DFT results

Nd3Tm4Mg13 in Pmm2
functional: r²SCAN
volume of the conventional unit cell (20 atoms): 520.4 Å³

Tl3Al3Se5Te in Cm
functional: r2SCAN+D4
cell volume (Z = 2): 698.5 Å³